{"compound": "FeCr2O8(NO2)", "space_group": "C2/m", "method": "r2SCAN+U+rVV10", "NN N–O separation [Å]": 1.12, "NN Cr–O separation [Å]": 1.59, "NN Fe–O separation [Å]": 2.00}